DFT results

r2SCAN+rVV10 gives U(C$_{2}$O$_{4}$)$_{2}$·2H$_{2}$O (C2/c, no. 15) a shear modulus of 16 GPa and a Young's modulus of 41 GPa.
r2SCAN gives Li3Hg (Fm-3m) an absorption of a small sphere in water (400 to 700 nm) of 51 μm²/μm³ and an absorption of a small sphere in water (700 to 1350 nm) of 1.6 μm²/μm³.